DFT results

BEEF-vdW predicts that Cu<sub>2</sub>MnZrTe<sub>4</sub> (Fmm2) has a M<sub>tot</sub> of 0.00 μB per formula unit.
hybrid DFT (HSE06) predicts that NaLu<sub>2</sub>NbO<sub>6</sub> (R3) has a M<sub>tot</sub> of 0.00 μB per formula unit.
DFT (r2SCAN) predicts that Rh<sub>2</sub>MnSe<sub>6</sub> (C2/m) (remark: another spin order may be lower) has a M<sub>tot</sub> of 2.39 μB per formula unit.
DFT (r2SCAN) gives Ba2MnTaO6 (Fm-3m) (remark: another spin order may be lower) a M<sub>tot</sub> of 4.0 μB per formula unit.
r2SCAN+rVV10 predicts that MgZn2As2 (P-3m1) has a M<sub>tot</sub> of 0.00 μB per formula unit.
DFT (r2SCAN) predicts that AlTiTaN<sub>4</sub> (P2<sub>1</sub>/c) has a M<sub>tot</sub> of 0.00 μB per formula unit.
DFT (r2SCAN) gives CaPa<sub>2</sub>CO<sub>4</sub> (R-3m) a M<sub>tot</sub> of 0.00 μB per formula unit.
r2SCAN+rVV10 predicts that B<sub>8</sub>O<sub>3</sub>S<sub>6</sub> (C2) has a M<sub>tot</sub> of 0.00 μB per formula unit.
r2SCAN+rVV10 predicts that AgP<sub>3</sub>Se<sub>6</sub> (C2) has a M<sub>tot</sub> of 0.00 μB per formula unit.
GAM gives Co4Pt5Ni (P4/mmm) a M<sub>tot</sub> of 11.14 μB per formula unit.
AM05 gives FePO3 (R3m) a M<sub>tot</sub> of 0.00 μB per formula unit.
DFT (LDA) gives AgGaI<sub>4</sub> (I-4) a M<sub>tot</sub> of 0.00 μB per formula unit.
DFT (PBEsol) predicts that Fe<sub>2</sub>AgSe<sub>2</sub> (I4/mmm) (remark: another spin order may be lower) has a M<sub>tot</sub> of 3.86 μB per formula unit.
DFT (r2SCAN) gives Hf5CuAs3 (P63/mcm) a M<sub>tot</sub> of 0.00 μB per formula unit.
DFT (r2SCAN) predicts that MgHgSi<sub>2</sub>P<sub>4</sub> (I-4) has a M<sub>tot</sub> of 0.00 μB per formula unit.
r2SCAN+rVV10 predicts that Ag(HF<sub>2</sub>)<sub>2</sub>F<sub>2</sub> (C2/m) has a M<sub>tot</sub> of 0.00 μB per formula unit.